AlCoGa2 [Cmcm] by r2SCAN -> volume 13.9 Å³/atom
TiTaMn4 [F-43m] by r2SCAN (remark: doubtful) -> volume 13.3 Å³/atom